DFT results

Bi$_3$SnSr$_3$ [No. 62]; r²SCAN+rVV10; energy of formation: -0.85 eV per atom
PaInNa$_2$Te$_4$ [No. 10]; r²SCAN+rVV10; energy of formation: -0.92 eV per atom
Al$_2$MgCa$_4$ [No. 166]; DFT-r2SCAN; energy of formation: -0.14 eV per atom
Sn$_2$CrSr$_3$O$_9$ [No. 12]; r²SCAN+U; energy of formation: -2.55 eV per atom
Cu$_3$Ir [No. 139]; PET-MAD-S 1.6 (machine-learned potential); energy of formation: 0.09 eV per atom
ScHfAu4 [P4/mmm]; DFT-r2SCAN; energy of formation: -0.77 eV per atom
plutonium monosilicide [No. 221]; DFT-PBEsol; energy of formation: -0.48 eV per atom
NiFe$_4$Hf$_5$ [No. 123]; DFT-r2SCAN; energy of formation: -0.19 eV per atom
Ti3Rh2In3 [P-62m]; DFT-r2SCAN; energy of formation: -0.56 eV per atom
HgSbP [No. 156]; optB86b-vdW; energy of formation: 0.11 eV per atom
Ru$_7$Si$_8$ [No. 146]; DFT-r2SCAN; energy of formation: -0.58 eV per atom
Cu$_5$Rh$_5$B$_2$ [No. 216]; DFT-r2SCAN; energy of formation: -0.17 eV per atom
Be$_3$Cu$_4$Sc$_2$ [No. 69]; DFT-r2SCAN; energy of formation: -0.24 eV per atom
Sc$_4$CNO$_2$ [No. 139]; MACE-MPA-0 (machine-learned potential); energy of formation: -2.33 eV per atom
SnSbSe$_4$ [No. 10]; r²SCAN+rVV10; energy of formation: -0.30 eV per atom
BiBaO$_2$Cl [No. 63]; DFT-r2SCAN; energy of formation: -2.24 eV per atom
Mn5VO8 [P-1]; r²SCAN+U; energy of formation: -2.16 eV per atom
CaLa2N2 [Immm]; DFT-r2SCAN; energy of formation: -1.12 eV per atom
Al$_3$BN$_4$ [No. 160]; r²SCAN+rVV10; energy of formation: -1.35 eV per atom
InZnPtRh [No. 47]; r²SCAN+D3(BJ)-ATM; energy of formation: -0.54 eV per atom
BiSn$_2$Te [No. 166]; r²SCAN+rVV10; energy of formation: -0.05 eV per atom
Al$_4$InSb$_4$As [No. 160]; DFT-HSE06; energy of formation: -0.30 eV per atom
cubic zirconium monocarbide, NSP calculation; DFT-r2SCAN; energy of formation: -1.00 eV per atom [experiment: ZrC (B1, Fm-3m): formation enthalpy = -196.6 kJ/mol, or -1.019 eV/atom (298 K)]
ZnSe [Fm-3m]; PET-MAD-S 1.6 (machine-learned potential); energy of formation: -0.55 eV per atom [experiment: ZnSe (F-43m): formation enthalpy = -163 kJ/mol, or -0.8447 eV/atom (298 K)]
Ag2CdSiTe3Se [Cm]; DFT-r2SCAN; energy of formation: -0.27 eV per atom
IrFe$_2$ [No. 63]; DFT-r2SCAN; energy of formation: -0.16 eV per atom
FeGe2O4 [Imma]; r²SCAN+U; energy of formation: -1.28 eV per atom
Tc$_3$Np$_2$Ge$_4$ [No. 14]; DFT-r2SCAN; energy of formation: -0.49 eV per atom
MgPb2S2Se [I4mm]; DFT (LDA) (remark: doubtful: it includes the strain energy of another functional's geometry); energy of formation: -0.79 eV per atom
Np$_2$O$_2$IBr [No. 99]; r²SCAN+rVV10; energy of formation: -2.82 eV per atom
bilayer calcium ruthenate [No. 36]; DFT-r2SCAN; energy of formation: -2.26 eV per atom
hafnium molybdenum selenide (HfMoSe4) [C2/m]; OFR2 (remark: doubtful: it includes the strain energy of another functional's geometry); energy of formation: -0.86 eV per atom